DFT results

double perovskite MoNiBa2O6 (Fm-3m) was studied in harmonic phonons (r2SCAN+U, with PBEsol+U's Born charges), where its minimum Γ-point optical phonon frequency using r2SCAN with a Hubbard U correction (imaginary modes negative) equals 123 cm^-1, its ω_max(Γ) (r2SCAN+U, no LO-TO splitting) equals 778 cm^-1, its r2SCAN+U frequency of the lowest cell-doubling zone-boundary phonon (imaginary modes listed as negative) equals 83 cm^-1, its frequency of the most unstable phonon mode from r²SCAN+U (negative, or 0 if all modes are stable) equals 0 cm^-1, its maximum phonon frequency ω_max calculated with r²SCAN+U equals 778 cm^-1 and its r²SCAN+U mean phonon frequency ⟨ω⟩ equals 312 cm^-1.